Computed values

Cs2U2O7(001) slab (space group C2/m), top layer Cs, then O, from the bulk band edges
functional: HSE06 hybrid DFT
surface EA: 1.46 eV

Sr2CaWO6(001) slab (space group P21/c), top layer O, then 2 Sr, from the bulk band edges
functional: HSE06 hybrid DFT
surface EA: 0.90 eV